When the (10-10) surface of Mg3Y3RhPd2 in P-62m (19.0 Å film) is calculated with PBEsol+DMFT, the maximum long-time d-shell magnetic moment in the paramagnetic phase is 0.019 μ_B, the max. instantaneous d moment is 1.006 μ_B and the mass enhancement factor is 1.006. We ran PBEsol+DMFT on SrPd4O8 in R-3m (+3% biaxial strain in the (0001) plane, other dimensions held) and found that its maximum long-time d-shell magnetic moment in the paramagnetic phase is 1.529 μ_B and its max. instantaneous d moment is 1.657 μ_B. When BaSrRu2O6 in P6_3/mmc (at 6 GPa) is calculated with PBEsol+DMFT, the maximum long-time d-shell magnetic moment in the paramagnetic phase is 0.651 μ_B, the max. instantaneous d moment is 1.637 μ_B and the mass enhancement factor is 1.744. When RhCu2Ga in P4/mmm (under uniaxial strain of +1% in the [110] direction) is calculated with PBEsol+DMFT, the maximum long-time d-shell magnetic moment in the paramagnetic phase is 0.034 μ_B, the max. instantaneous d moment is 1.121 μ_B and the mass enhancement factor is 1.055. We ran PBEsol+DMFT on Au substituting for Fe (next to 8 Al and 4 Fe) in Fe3Al4 in C2/m (11.1% Au) and found that its maximum long-time d-shell magnetic moment in the paramagnetic phase is 1.084 μ_B and its max. instantaneous d moment is 1.922 μ_B. We ran PBEsol+DMFT on MoSeTe in P3m1 and found that its maximum long-time d-shell magnetic moment in the paramagnetic phase is 0.153 μ_B, its max. instantaneous d moment is 1.850 μ_B and its mass enhancement factor is 1.168. When a Ta5Mo(010) slab in Cmmm (6.9 Å thick layer) is calculated with PBEsol+DMFT, the maximum long-time d-shell magnetic moment in the paramagnetic phase is 0.116 μ_B, the max. instantaneous d moment is 1.713 μ_B and the mass enhancement factor is 1.017. We ran PBEsol+DMFT on IrCo5Ag2 in Amm2 and found that its maximum long-time d-shell magnetic moment in the paramagnetic phase is 1.671 μ_B and its max. instantaneous d moment is 1.885 μ_B. When Fe5Ni3 in I4/mmm is calculated with PBEsol+DMFT, the maximum long-time d-shell magnetic moment in the paramagnetic phase is 2.375 μ_B and the max. instantaneous d moment is 2.650 μ_B. When TaNbSi in Fmmm is calculated with PBEsol+DMFT, the maximum long-time d-shell magnetic moment in the paramagnetic phase is 0.076 μ_B, the max. instantaneous d moment is 1.727 μ_B and the mass enhancement factor is 1.053. When TiMn2Te6 in C2/m (+3% shear strain between [010] and [001]) is calculated with PBEsol+DMFT, the maximum long-time d-shell magnetic moment in the paramagnetic phase is 2.902 μ_B and the max. instantaneous d moment is 3.179 μ_B. When BaMn2PBi in I4mm is calculated with PBEsol+DMFT (remark: not the ground state), the maximum long-time d-shell magnetic moment in the paramagnetic phase is 2.457 μ_B and the max. instantaneous d moment is 2.934 μ_B. We ran PBEsol+DMFT on CoPt2Cu4 in Immm and found that its maximum long-time d-shell magnetic moment in the paramagnetic phase is 1.660 μ_B and its max. instantaneous d moment is 1.870 μ_B. When a BaCaFeN2(010) slab in C2/m (9.9 Å thick layer) is calculated with PBEsol+DMFT (remark: not the ground state), the maximum long-time d-shell magnetic moment in the paramagnetic phase is 2.867 μ_B and the max. instantaneous d moment is 3.096 μ_B. When LiMoOsAl in F-43m (ε_biax = +1.2% in the (001) plane) is calculated with PBEsol+DMFT, the maximum long-time d-shell magnetic moment in the paramagnetic phase is 0.042 μ_B, the max. instantaneous d moment is 1.748 μ_B and the mass enhancement factor is 1.061. We ran PBEsol+DMFT on D1a WNi4 and found that its maximum long-time d-shell magnetic moment in the paramagnetic phase is 0.092 μ_B, its max. instantaneous d moment is 1.043 μ_B and its mass enhancement factor is 1.379.